Calculated properties

Within r²SCAN, Zn3La5Ca in P63/mcm, #193 is found to have a cell volume (18 atoms) of 528.1 Å³.
Within GFN1-xTB (tight binding), Cu8Ag in I4/mmm, #139 is found to have a cell volume (18 atoms) of 262.4 Å³ and a volume per atom of 14.58 Å³.